Calculated properties

Calculations on electrons in MoK₂O₄ [C2/m] with r2SCAN+SOC yield a thermoelectric power at 600 K and a carrier density of 1e+18 cm⁻³ of -743 μV K⁻¹, a thermoelectric power at 600 K and a carrier density of 1e+19 cm⁻³ of -545 μV K⁻¹, a thermoelectric power at 600 K and a carrier density of 1e+20 cm⁻³ of -347 μV K⁻¹ and a thermoelectric power at 600 K and a carrier density of 1e+21 cm⁻³ of -158 μV K⁻¹. Calculations on holes in UPbO₄ [Pbcm] with r2SCAN+SOC yield a thermoelectric power at 600 K and a carrier density of 1e+18 cm⁻³ of 586 μV K⁻¹, a thermoelectric power at 600 K and a carrier density of 1e+19 cm⁻³ of 388 μV K⁻¹, a thermoelectric power at 600 K and a carrier density of 1e+20 cm⁻³ of 199 μV K⁻¹ and a thermoelectric power at 600 K and a carrier density of 1e+21 cm⁻³ of 54 μV K⁻¹. With HSE06+SOC, we obtain for electrons in AuSrBaP [F-43m] a thermoelectric power at 600 K and a carrier density of 1e+18 cm⁻³ of -568 μV K⁻¹, a thermoelectric power at 600 K and a carrier density of 1e+19 cm⁻³ of -372 μV K⁻¹, a thermoelectric power at 600 K and a carrier density of 1e+20 cm⁻³ of -186 μV K⁻¹ and a thermoelectric power at 600 K and a carrier density of 1e+21 cm⁻³ of -63 μV K⁻¹. With r2SCAN+SOC, we obtain for electrons in AgGaOS [P21/c] a thermoelectric power at 600 K and a carrier density of 1e+18 cm⁻³ of -439 μV K⁻¹, a thermoelectric power at 600 K and a carrier density of 1e+19 cm⁻³ of -246 μV K⁻¹ and a thermoelectric power at 600 K and a carrier density of 1e+20 cm⁻³ of -88 μV K⁻¹. Calculations on holes in InBa₂SbSe₅ [Cmc2₁] with HSE06+SOC yield a thermoelectric power at 600 K and a carrier density of 1e+18 cm⁻³ of 608 μV K⁻¹, a thermoelectric power at 600 K and a carrier density of 1e+19 cm⁻³ of 410 μV K⁻¹, a thermoelectric power at 600 K and a carrier density of 1e+20 cm⁻³ of 218 μV K⁻¹ and a thermoelectric power at 600 K and a carrier density of 1e+21 cm⁻³ of 49 μV K⁻¹. Calculations on electrons in SrS2 [I4/mcm] with r2SCAN+SOC yield a thermoelectric power at 600 K and a carrier density of 1e+18 cm⁻³ of -699 μV K⁻¹, a thermoelectric power at 600 K and a carrier density of 1e+19 cm⁻³ of -501 μV K⁻¹, a thermoelectric power at 600 K and a carrier density of 1e+20 cm⁻³ of -307 μV K⁻¹ and a thermoelectric power at 600 K and a carrier density of 1e+21 cm⁻³ of -140 μV K⁻¹. Calculations on electrons in ZnCu₂O₄ [I4₁/amd] with HSE06+SOC yield a thermoelectric power at 600 K and a carrier density of 1e+18 cm⁻³ of -752 μV K⁻¹, a thermoelectric power at 600 K and a carrier density of 1e+19 cm⁻³ of -554 μV K⁻¹, a thermoelectric power at 600 K and a carrier density of 1e+20 cm⁻³ of -356 μV K⁻¹ and a thermoelectric power at 600 K and a carrier density of 1e+21 cm⁻³ of -164 μV K⁻¹. With HSE06+SOC, we obtain for electrons in GeAsS [Pnna] a thermoelectric power at 600 K and a carrier density of 1e+18 cm⁻³ of -652 μV K⁻¹, a thermoelectric power at 600 K and a carrier density of 1e+19 cm⁻³ of -454 μV K⁻¹, a thermoelectric power at 600 K and a carrier density of 1e+20 cm⁻³ of -263 μV K⁻¹ and a thermoelectric power at 600 K and a carrier density of 1e+21 cm⁻³ of -99 μV K⁻¹. Calculations on holes in NdIrSi3 [I4mm] with DFT-HSE06 yield a thermoelectric power at 600 K and a carrier density of 1e+18 cm⁻³ of 7 μV K⁻¹, a thermoelectric power at 600 K and a carrier density of 1e+19 cm⁻³ of 7 μV K⁻¹, a thermoelectric power at 600 K and a carrier density of 1e+20 cm⁻³ of 7 μV K⁻¹ and a thermoelectric power at 600 K and a carrier density of 1e+21 cm⁻³ of 6 μV K⁻¹. Calculations on electrons in fluorite HfO₂ with HSE06+SOC yield a thermoelectric power at 600 K and a carrier density of 1e+18 cm⁻³ of -666 μV K⁻¹, a thermoelectric power at 600 K and a carrier density of 1e+19 cm⁻³ of -468 μV K⁻¹, a thermoelectric power at 600 K and a carrier density of 1e+20 cm⁻³ of -275 μV K⁻¹ and a thermoelectric power at 600 K and a carrier density of 1e+21 cm⁻³ of -120 μV K⁻¹. With r2SCAN+SOC, we obtain for holes in BiAgCa [P6₃/mmc] (remark: The undoped crystal's own electrons and holes change the coefficient by 10 μV/K or more up to 10²⁰ per cm³ at 300 K, up to 10²⁰ at 600 K and up to 10²⁰ at 900 K, and the second set's often at heavier doping and lower temperature too. Those values, of which some even have their sign reversed, hang on the overlap, and on giving electrons and holes the same relaxation time. r2SCAN can close a real gap. HSE06 gives these bands no gap) a thermoelectric power at 600 K and a carrier density of 1e+18 cm⁻³ of -60 μV K⁻¹, a thermoelectric power at 600 K and a carrier density of 1e+19 cm⁻³ of -59 μV K⁻¹, a thermoelectric power at 600 K and a carrier density of 1e+20 cm⁻³ of -48 μV K⁻¹ and a thermoelectric power at 600 K and a carrier density of 1e+21 cm⁻³ of 28 μV K⁻¹. With r2SCAN+SOC, we obtain for holes in Al₂Sr₃As₄ [C2/c] a thermoelectric power at 600 K and a carrier density of 1e+18 cm⁻³ of 497 μV K⁻¹, a thermoelectric power at 600 K and a carrier density of 1e+19 cm⁻³ of 302 μV K⁻¹, a thermoelectric power at 600 K and a carrier density of 1e+20 cm⁻³ of 133 μV K⁻¹ and a thermoelectric power at 600 K and a carrier density of 1e+21 cm⁻³ of 35 μV K⁻¹. Calculations on electrons in RhAlO₃ [P6₃/mmc] with r2SCAN+SOC yield a thermoelectric power at 600 K and a carrier density of 1e+18 cm⁻³ of -781 μV K⁻¹, a thermoelectric power at 600 K and a carrier density of 1e+19 cm⁻³ of -583 μV K⁻¹, a thermoelectric power at 600 K and a carrier density of 1e+20 cm⁻³ of -385 μV K⁻¹ and a thermoelectric power at 600 K and a carrier density of 1e+21 cm⁻³ of -196 μV K⁻¹. With HSE06+SOC, we obtain for holes in UCa₃O₆ [R-3] a thermoelectric power at 600 K and a carrier density of 1e+18 cm⁻³ of 730 μV K⁻¹, a thermoelectric power at 600 K and a carrier density of 1e+19 cm⁻³ of 532 μV K⁻¹, a thermoelectric power at 600 K and a carrier density of 1e+20 cm⁻³ of 336 μV K⁻¹ and a thermoelectric power at 600 K and a carrier density of 1e+21 cm⁻³ of 152 μV K⁻¹. With r2SCAN+SOC, we obtain for electrons in Ba3Ta2O8 [R-3m] a thermoelectric power at 600 K and a carrier density of 1e+18 cm⁻³ of -482 μV K⁻¹, a thermoelectric power at 600 K and a carrier density of 1e+19 cm⁻³ of -287 μV K⁻¹ and a thermoelectric power at 600 K and a carrier density of 1e+20 cm⁻³ of -116 μV K⁻¹. With r2SCAN+SOC, we obtain for holes in spinel In₂CdO₄ [Fd-3m] (remark: The undoped crystal's own electrons and holes change the coefficient by 10 μV/K or more up to 10¹⁸ per cm³ at 900 K, and the second set's often at heavier doping and lower temperature too. Those values hang on the gap, and on giving electrons and holes the same relaxation time. r2SCAN usually makes a gap too narrow. HSE06 gives these bands a gap of 2.53 eV; The holes are so heavy that they may hop rather than move in bands, which the calculation assumes) a thermoelectric power at 600 K and a carrier density of 1e+18 cm⁻³ of 901 μV K⁻¹, a thermoelectric power at 600 K and a carrier density of 1e+19 cm⁻³ of 703 μV K⁻¹, a thermoelectric power at 600 K and a carrier density of 1e+20 cm⁻³ of 505 μV K⁻¹ and a thermoelectric power at 600 K and a carrier density of 1e+21 cm⁻³ of 306 μV K⁻¹. Calculations on electrons in CsHS₂O₆F₂ [C2/c] with HSE06+SOC yield a thermoelectric power at 600 K and a carrier density of 1e+18 cm⁻³ of -506 μV K⁻¹, a thermoelectric power at 600 K and a carrier density of 1e+19 cm⁻³ of -310 μV K⁻¹ and a thermoelectric power at 600 K and a carrier density of 1e+20 cm⁻³ of -133 μV K⁻¹. With r2SCAN+SOC, we obtain for holes in BeCaB₂O₅ [P2₁/c] (remark: The holes are so heavy that they may hop rather than move in bands, which the calculation assumes) a thermoelectric power at 600 K and a carrier density of 1e+18 cm⁻³ of 820 μV K⁻¹, a thermoelectric power at 600 K and a carrier density of 1e+19 cm⁻³ of 621 μV K⁻¹, a thermoelectric power at 600 K and a carrier density of 1e+20 cm⁻³ of 423 μV K⁻¹ and a thermoelectric power at 600 K and a carrier density of 1e+21 cm⁻³ of 226 μV K⁻¹. With r2SCAN+SOC, we obtain for electrons in AlScBi₂O₆ [P2₁/c] a thermoelectric power at 600 K and a carrier density of 1e+18 cm⁻³ of -725 μV K⁻¹, a thermoelectric power at 600 K and a carrier density of 1e+19 cm⁻³ of -527 μV K⁻¹, a thermoelectric power at 600 K and a carrier density of 1e+20 cm⁻³ of -334 μV K⁻¹ and a thermoelectric power at 600 K and a carrier density of 1e+21 cm⁻³ of -164 μV K⁻¹. With r2SCAN+SOC, we obtain for holes in PdMgF₆ [R-3] (remark: The holes are so heavy that they may hop rather than move in bands, which the calculation assumes) a thermoelectric power at 600 K and a carrier density of 1e+18 cm⁻³ of 842 μV K⁻¹, a thermoelectric power at 600 K and a carrier density of 1e+19 cm⁻³ of 643 μV K⁻¹, a thermoelectric power at 600 K and a carrier density of 1e+20 cm⁻³ of 445 μV K⁻¹ and a thermoelectric power at 600 K and a carrier density of 1e+21 cm⁻³ of 247 μV K⁻¹. With HSE06+SOC, we obtain for electrons in InS [Pnnm] a thermoelectric power at 600 K and a carrier density of 1e+18 cm⁻³ of -528 μV K⁻¹, a thermoelectric power at 600 K and a carrier density of 1e+19 cm⁻³ of -332 μV K⁻¹ and a thermoelectric power at 600 K and a carrier density of 1e+20 cm⁻³ of -152 μV K⁻¹. With r2SCAN+SOC, we obtain for electrons in SnCs₂I₆ double perovskite (remark: The undoped crystal's own electrons and holes change the coefficient by 10 μV/K or more up to 10¹⁸ per cm³ at 300 K, up to 10¹⁹ at 600 K and up to 10¹⁹ at 900 K, and the second set's often at heavier doping and lower temperature too. Those values hang on the gap, and on giving electrons and holes the same relaxation time. r2SCAN usually makes a gap too narrow. HSE06 gives these bands a gap of 0.64 eV) a thermoelectric power at 600 K and a carrier density of 1e+18 cm⁻³ of -133 μV K⁻¹, a thermoelectric power at 600 K and a carrier density of 1e+19 cm⁻³ of -183 μV K⁻¹ and a thermoelectric power at 600 K and a carrier density of 1e+20 cm⁻³ of -84 μV K⁻¹. With DFT-HSE06, we obtain for holes in TmP [Fm-3m] a thermoelectric power at 600 K and a carrier density of 1e+18 cm⁻³ of -11 μV K⁻¹, a thermoelectric power at 600 K and a carrier density of 1e+19 cm⁻³ of -11 μV K⁻¹, a thermoelectric power at 600 K and a carrier density of 1e+20 cm⁻³ of -7 μV K⁻¹ and a thermoelectric power at 600 K and a carrier density of 1e+21 cm⁻³ of 27 μV K⁻¹. With r2SCAN+SOC, we obtain for electrons in Sr5Te4Se [I4/mmm] a thermoelectric power at 600 K and a carrier density of 1e+18 cm⁻³ of -571 μV K⁻¹, a thermoelectric power at 600 K and a carrier density of 1e+19 cm⁻³ of -374 μV K⁻¹, a thermoelectric power at 600 K and a carrier density of 1e+20 cm⁻³ of -186 μV K⁻¹ and a thermoelectric power at 600 K and a carrier density of 1e+21 cm⁻³ of -55 μV K⁻¹. With HSE06+SOC, we obtain for holes in LaAs₂P₃ [P2₁/m] a thermoelectric power at 600 K and a carrier density of 1e+18 cm⁻³ of 6 μV K⁻¹, a thermoelectric power at 600 K and a carrier density of 1e+19 cm⁻³ of 61 μV K⁻¹, a thermoelectric power at 600 K and a carrier density of 1e+20 cm⁻³ of 175 μV K⁻¹ and a thermoelectric power at 600 K and a carrier density of 1e+21 cm⁻³ of 48 μV K⁻¹. Calculations on holes in wurtzite-stannite ZnAg₂SiS₄ with r2SCAN+SOC yield a thermoelectric power at 600 K and a carrier density of 1e+18 cm⁻³ of 664 μV K⁻¹, a thermoelectric power at 600 K and a carrier density of 1e+19 cm⁻³ of 466 μV K⁻¹, a thermoelectric power at 600 K and a carrier density of 1e+20 cm⁻³ of 274 μV K⁻¹ and a thermoelectric power at 600 K and a carrier density of 1e+21 cm⁻³ of 110 μV K⁻¹. With HSE06+SOC, we obtain for electrons in double perovskite TaInSr₂O₆ a thermoelectric power at 600 K and a carrier density of 1e+18 cm⁻³ of -630 μV K⁻¹, a thermoelectric power at 600 K and a carrier density of 1e+19 cm⁻³ of -433 μV K⁻¹, a thermoelectric power at 600 K and a carrier density of 1e+20 cm⁻³ of -245 μV K⁻¹ and a thermoelectric power at 600 K and a carrier density of 1e+21 cm⁻³ of -95 μV K⁻¹. Calculations on electrons in ZnNa₂S₂ [Ibam] with r2SCAN+SOC yield a thermoelectric power at 600 K and a carrier density of 1e+18 cm⁻³ of -418 μV K⁻¹, a thermoelectric power at 600 K and a carrier density of 1e+19 cm⁻³ of -227 μV K⁻¹ and a thermoelectric power at 600 K and a carrier density of 1e+20 cm⁻³ of -78 μV K⁻¹. Calculations on electrons in Cd(BH4)2 [P42nm] with HSE06+SOC yield a thermoelectric power at 600 K and a carrier density of 1e+18 cm⁻³ of -482 μV K⁻¹, a thermoelectric power at 600 K and a carrier density of 1e+19 cm⁻³ of -288 μV K⁻¹ and a thermoelectric power at 600 K and a carrier density of 1e+20 cm⁻³ of -128 μV K⁻¹. With r2SCAN+SOC, we obtain for holes in TbOCl [P4/nmm] a thermoelectric power at 600 K and a carrier density of 1e+18 cm⁻³ of 792 μV K⁻¹, a thermoelectric power at 600 K and a carrier density of 1e+19 cm⁻³ of 594 μV K⁻¹, a thermoelectric power at 600 K and a carrier density of 1e+20 cm⁻³ of 399 μV K⁻¹ and a thermoelectric power at 600 K and a carrier density of 1e+21 cm⁻³ of 222 μV K⁻¹. Calculations on electrons in high-temperature clinoenstatite (MgSiO₃) with r2SCAN+SOC yield a thermoelectric power at 600 K and a carrier density of 1e+18 cm⁻³ of -479 μV K⁻¹, a thermoelectric power at 600 K and a carrier density of 1e+19 cm⁻³ of -284 μV K⁻¹ and a thermoelectric power at 600 K and a carrier density of 1e+20 cm⁻³ of -114 μV K⁻¹. Calculations on holes in Y₃SbO₇ [Cmcm] with HSE06+SOC yield a thermoelectric power at 600 K and a carrier density of 1e+18 cm⁻³ of 662 μV K⁻¹, a thermoelectric power at 600 K and a carrier density of 1e+19 cm⁻³ of 464 μV K⁻¹, a thermoelectric power at 600 K and a carrier density of 1e+20 cm⁻³ of 271 μV K⁻¹ and a thermoelectric power at 600 K and a carrier density of 1e+21 cm⁻³ of 107 μV K⁻¹.